Calculated properties

strained cells' levels (r2SCAN, without spin-orbit coupling) run on tetragonal Zn2SnSiAs4 (I-4) finished: electron deformation potential = 7.4 eV